At the rev-vdW-DF2 level, ordered InSe$_{0.5}$S$_{0.5}$ (P2$_1$/m, no. 11) shows a unit cell volume (8 atoms) of 227.9 Å³ and a volume per atom of 28.49 Å³.
According to r²SCAN, B2 RuGa (Pm-3m) has a cell volume V of 26.96 Å³ and a number of formula units Z of 1.
At the PET-MAD-S 1.6+D3(BJ) (machine-learned potential) level, GaBP$_2$ (R3m, no. 160) shows a unit cell volume (hexagonal axes) of 186.1 Å³ and a number of atoms in the cell of 12.
According to r²SCAN-L, Mo$_8$SiGe$_3$ (P422, no. 89) has a cell volume of 182.8 Å³ and a number of formula units Z of 1.
At the r²SCAN+U level, NiSbF$_8$ (C2/m, no. 12) shows a conventional cell volume of 254.8 Å³ and a number of formula units Z of 2.
According to r²SCAN, MgTcF$_6$ (P$\bar{3}$1c, no. 163) has a conventional cell volume of 198.7 Å³, a number of formula units Z of 2 and a volume per atom of 12.42 Å³.
According to r²SCAN, VMo3N (P4/nmm) has a unit cell volume (10 atoms) of 131.7 Å³.
At the LDA level, Sc$_2$Cu$_2$Sn (P4/mbm, no. 127) shows a cell volume (10 atoms) of 167.4 Å³ and a volume per atom of 16.74 Å³.
According to r²SCAN, ordered Zn$_2$Ge$_{0.5}$Si$_{0.5}$O$_4$ (I$\bar{4}$, no. 82) has a volume of the conventional unit cell (28 atoms) of 327.0 Å³.
According to LDA, MgPt (P4/mmm, no. 123) has a volume of the unit cell (2 atoms) of 29.78 Å³.
At the r²SCAN level, CaNbSn (I4/mmm) shows a volume of the unit cell (12 atoms) of 298.1 Å³ and a volume per atom of 24.84 Å³.
At the r²SCAN level, MnNiRhSn (F$\bar{4}$3m, no. 216) shows a volume of the unit cell of 234.7 Å³ and a number of formula units Z of 4.
According to mBEEF, KNi$_2$Se$_2$ (I4/mmm, no. 139) has a unit cell volume of 202.1 Å³ and a number of formula units Z of 2.
At the PBEsol+U level, ordered Hf$_{0.5}$Zr$_{0.25}$Ti$_{0.25}$O$_2$ (C222, no. 21) shows a cell volume V of 322.4 Å³, a number of atoms in the cell of 24 and a volume per atom of 13.44 Å³.
According to GGA-PBEsol, AgInSn (Pmc2$_1$, no. 26) has a unit cell volume (Z = 2) of 135.6 Å³ and a volume per atom of 22.60 Å³.
At the r²SCAN level, CaH$_4$S$_2$Br$_2$ (C2/m, no. 12) shows a cell volume of 390.3 Å³, a number of atoms in the cell of 18 and a volume per atom of 21.68 Å³.